SrPtNi [Imma] was studied in PBEsol+DMFT, where its electronic heat capacity coefficient γ equals 10.113 mJ/(mol K²).